First-principles data

Q: What does MACE-MPA-0 (machine-learned potential) give for Zr4CoAu in I422?
A: The unit cell volume (Z = 2) is 240.5 Å³.

Q: What does SevenNet-0 (machine-learned potential) give for trigonal Cd₄Hg₂S₃Se₃ in #156?
A: The volume of the unit cell is 340.8 Å³, the number of atoms in the cell is 12 and the volume per atom is 28.40 Å³.

Q: What does PET-OMAD-S (machine-learned potential) give for PtCu5 in C2/m?
A: The unit cell volume (12 atoms) is 144.6 Å³ and the volume per atom is 12.05 Å³.

Q: What does r²SCAN give for orthorhombic NbTaSr₄N₂O₆ in #38?
A: The unit cell volume is 415.5 Å³, the number of atoms in the cell is 28 and the volume per atom is 14.84 Å³.

Q: What does r²SCAN give for tetragonal Ga₂ZnFe in #136?
A: The unit cell volume (16 atoms) is 250.9 Å³.

Q: What does PET-OMAD-S+D3(BJ) (machine-learned potential) give for monoclinic Ga₅As₃Sb₂ in #5?
A: The cell volume is 480.6 Å³, the number of formula units Z is 2 and the volume per atom is 24.03 Å³.

Task: estimate the r²SCAN+SOC result for Sr4Ir2Pt2CN3 in Fmmm.
Answer: unit cell volume (Z = 4) 908.8 Å³

Task: estimate the HISS result for tetragonal SnPd₆Ta in #123.
Answer: cell volume 123.7 Å³ and number of atoms in the cell 8